PBEsol+D3 run on Na2BrI (P4/mmm, no. 123) finished: unit-cell volume = 114.3 Å³, number of formula units Z = 1
GGA-PBE run on K4SnI6 (Pbam, no. 55) finished: unit-cell volume (Z = 2) = 960.3 Å³
HSE06 hybrid DFT run on Cs2N3Cl (P4/mbm, no. 127) finished: unit-cell volume = 325.3 Å³, number of atoms in the cell = 12, volume per atom = 27.11 Å³
r2SCAN meta-GGA run on HfPb2GeO8 (Cmmm, no. 65) finished: unit-cell volume = 298.1 Å³, number of formula units Z = 2
PET-OMat-S (machine-learned potential) run on InAlSb2 (P3m1, no. 156) finished: unit-cell volume (4 atoms) = 133.1 Å³
vdW-DF2 run on SnGe3 (R3m, no. 160) finished: unit-cell volume (hexagonal axes) = 359.0 Å³, number of formula units Z = 3, volume per atom = 29.92 Å³
r2SCAN meta-GGA run on Cr3B2 (P4/mbm, no. 127) finished: unit-cell volume (Z = 2) = 88.90 Å³, volume per atom = 8.890 Å³
PET-MAD-S 1.6 (machine-learned potential) run on Ga6P5As (P-4m2, no. 115) finished: unit-cell volume = 247.5 Å³, number of atoms in the cell = 12
r2SCAN meta-GGA run on Ca2SbN3 (C2/c, no. 15) finished: unit-cell volume = 381.6 Å³, number of atoms in the cell = 24, volume per atom = 15.90 Å³
DFT-LDA run on rutile hafnium(IV) oxide (P42/mnm, no. 136) finished: unit-cell volume = 73.03 Å³, number of atoms in the cell = 6
r2SCAN+U run on Ca2CoReO6 (P21/c) finished: unit-cell volume (20 atoms) = 231.0 Å³
r2SCAN meta-GGA run on SrPt3P (P4mm, no. 99) finished: unit-cell volume = 91.70 Å³, number of atoms in the cell = 5
r2SCAN meta-GGA run on Li6MoO6 (R-3, no. 148) finished: unit-cell volume (hexagonal axes) = 361.9 Å³, number of formula units Z = 3, volume per atom = 9.280 Å³
DFT-LDA run on NiO (R-3m) finished: unit-cell volume (hexagonal axes, 6 atoms) = 50.37 Å³
MACE-MPA-0+D3(BJ) (machine-learned potential) run on YNbO4 (yttrium orthoniobate) (P2/c, no. 13) finished: unit-cell volume = 149.6 Å³, number of formula units Z = 2
GGA-PBE run on NbCo2P (I41/amd) finished: unit-cell volume = 399.7 Å³, number of formula units Z = 8
revPBE run on PtZr (Pm-3m) finished: unit-cell volume (Z = 1) = 37.94 Å³, volume per atom = 18.97 Å³
GGA-PBEsol run on TaNb4P5 (C2/m, no. 12) finished: unit-cell volume = 318.2 Å³, number of formula units Z = 2, volume per atom = 15.91 Å³
HSE06 hybrid DFT run on Cu3Au-type VIr3 finished: unit-cell volume (Z = 1) = 54.47 Å³
r2SCAN meta-GGA run on NaLuF4 (P4/mmm) finished: unit-cell volume = 75.48 Å³, number of atoms in the cell = 6
HSE06 hybrid DFT run on CuAu2BiIn (P3m1, no. 156) finished: unit-cell volume (5 atoms) = 105.8 Å³, volume per atom = 21.16 Å³
r2SCAN+U run on RbFeF6 (R-3, no. 148) finished: unit-cell volume (hexagonal axes, 24 atoms) = 355.4 Å³
r2SCAN meta-GGA run on BaLaAlTiO6 (Pmmm, no. 47) finished: unit-cell volume = 118.4 Å³, number of atoms in the cell = 10
optB88-vdW run on Li2NbPO6 (R3, no. 146) finished: unit-cell volume (hexagonal axes, Z = 3) = 288.7 Å³